La2YNi9 [R-3m] by r2SCAN (remark: metallic, and in good metals electrons carry most of the heat) → bulk over shear modulus 2.79, longitudinal sound speed 4.75 km/s, transverse sound speed 2.34 km/s, mean sound speed 2.63 km/s, Debye temperature 319 K, minimum lattice thermal conductivity 0.87 W/(m K)
Sc2Pd3Zn4 [C2/m, No. 12] by r2SCAN (remark: metallic, and in good metals electrons carry most of the heat) → bulk over shear modulus 2.94, longitudinal sound speed 4.68 km/s, transverse sound speed 2.26 km/s, mean sound speed 2.54 km/s, Debye temperature 303 K, minimum lattice thermal conductivity 0.82 W/(m K)